Task: estimate the r2SCAN with HSE06 band edges result for hydrogen at an interstitial site (H$_\text{i}$) in Rb$_{2}$Bi$_{2}$(SeO$_{3}$)$_{3}$F$_{2}$ [#8] (in the growth limit that most favours this defect).
Answer: defect formation energy of the +1 charge state for E$_{F}$ at the valence band edge -1.23 eV, defect formation energy of the 0 charge state for E$_{F}$ at the valence band edge 2.46 eV and defect formation energy of the -1 charge state for E$_{F}$ at the valence band edge 4.71 eV